DFT results

## HgPb3S4 in P-43m
GGA-PBEsol results
cell volume V (8 atoms): 258.4 Å³

## nickelskutterudite (NiAs₃) in #204
GGA-PBEsol results
unit cell volume (Z = 8): 571.4 Å³

## Co₂Pd₅Cu in #139
r²SCAN results
unit cell volume (16 atoms): 222.4 Å³

## La5Ga2 in C2/c
r2SCAN+D3(BJ) results
unit cell volume: 842.9 Å³
number of atoms in the cell: 28

## YInN₂ in #123
r²SCAN results
unit cell volume (4 atoms): 55.13 Å³

## Sr₂SnTiO₆ in #123
SevenNet-0 (machine-learned potential) results
conventional cell volume: 130.8 Å³
number of atoms in the cell: 10
volume per atom: 13.08 Å³

## Si₂N₂H₃Cl₁₃ in #1
r2SCAN+D4 results
cell volume: 485.6 Å³
number of atoms in the cell: 20

## V2OCl4 in P2
r2SCAN+U+rVV10 results
volume of the conventional unit cell: 290.9 Å³
number of atoms in the cell: 14

## Ga₂Sn₂S₅ in #33
GGA-PBE results
cell volume V (36 atoms): 899.6 Å³

## TiAu2Zn2 in Cmcm
r²SCAN results
unit cell volume: 317.0 Å³
number of atoms in the cell: 20

## Ba₂MgCaSe₄ in #10
r²SCAN results
unit cell volume: 236.8 Å³
number of formula units Z: 1

## CuAl₂Te₃Cl in #8
HSE06+D3 results
volume of the unit cell: 393.1 Å³
number of formula units Z: 2
volume per atom: 28.08 Å³